Simulation summary

HfCo₆Ge₆ in P6/mmm, (101̄1) facet, 2 Ge termination above 3 Co by r2SCAN -> direction-averaged surface stress (tensile positive) 3.1 N/m
VFe₂B₄ in Immm, (112) facet, B termination above FeB by r2SCAN -> direction-averaged surface stress (tensile positive) 4.3 N/m
ordered W₀.₂₅Mo₀.₇₅ in C2/m, (201̄) facet, Mo termination above Mo, W, Mo, Mo, Mo, Mo, W and W by r2SCAN -> direction-averaged surface stress (tensile positive) 2.5 N/m
NbP in P6̄m2, (0001) facet, half a plane of P termination above Nb by r2SCAN -> direction-averaged surface stress (tensile positive) 2.3 N/m